First-principles data

Calculations on Ni12Ga3Si in P4/mmm with r2SCAN with spin–orbit coupling yield a spin magnetisation of 0.22 T.
Calculations on Cu₂InCrO₄ in P3̄m1 with r2SCAN with spin–orbit coupling yield a spin magnetisation of 0.36 T.
With r2SCAN with spin–orbit coupling, we obtain for NiPd₆In in P4/mmm a spin magnetisation of 0.19 T.
With r2SCAN with spin–orbit coupling, we obtain for MnCr₂Se₂S₂ in F4̄3m a spin magnetisation of 0.50 T. Measurements on MnCr2Se2S2 (spinel, Fd-3m) find a saturation moment per atom of 0.369 μB (1.5 K, extrapolated to zero field, magnetization).
With r2SCAN with spin–orbit coupling, we obtain for YNi₅ in P6/mmm a spin magnetisation of 0.27 T.
With r2SCAN with spin–orbit coupling, we obtain for Mg2Co3Zn in R-3m a spin magnetisation of 0.57 T.
With r2SCAN with spin–orbit coupling, we obtain for Fe₆RhPd₅ in Immm a spin magnetisation of 1.53 T.
Calculations on Fe₄Pd₅Ag in P4/mmm with r2SCAN with spin–orbit coupling yield a spin magnetisation of 1.17 T.
Calculations on HfCo₈Zn₃ in P3m1 with r2SCAN with spin–orbit coupling yield a spin magnetisation of 0.96 T.
Calculations on CrIrAl₂ in Fm3̄m with r2SCAN with spin–orbit coupling yield a spin magnetisation of 0.69 T.
Calculations on VFe₁₄Co in Cmmm with r2SCAN with spin–orbit coupling yield a spin magnetisation of 2.20 T.
Calculations on MoMnIr6 in P4/mmm with r2SCAN with spin–orbit coupling yield a spin magnetisation of 0.36 T.